Compound & Space group & Method & Remark & Result \\
\hline
B20-type RhGe & - & DFT (r2SCAN) & - & g(E$_{F}$) 0.15 per eV per atom \\
Sn$_{2}$Ge$_{3}$Se$_{2}$Te$_{2}$S & Cm & MS1 & doubtful: it includes the strain energy of another functional's geometry & ΔH$_{f}$ -0.13 eV/atom \\